Calculated properties

Ho2CdGe2 [P4/mbm] by DFT (r2SCAN) → interband ε_2 at 3 eV 21, interband ε_2 at 5 eV 8.3
triclinic Li2 O2 Pb1 [P-1, No. 2] by DFT (r2SCAN) → Pb 6s electron count per atom (filled states) 1.6, occupied Pb 6s band centre relative to the VBM -6.16 eV, Pb 6p electron count per atom (filled states) 1.3, occupied Pb 6p band centre relative to the VBM -2.42 eV, O 2p electron count per atom (filled states) 5.2, occupied O 2p band centre relative to the VBM -1.85 eV
tetragonal Ba1 Cu1 Ge2 Zn1 [I-4m2, No. 119] by DFT (r2SCAN) → absorption cross section per unit volume of a small sphere in water from 400 to 700 nm 13 μm²/μm³, absorption cross section per unit volume of a small sphere in water from 700 to 1350 nm 8.3 μm²/μm³
ZrTaSe2Te2 [P-3m1], at 1 GPa by HSE06+D3(BJ) → mean atomic volume 23 Å3/atom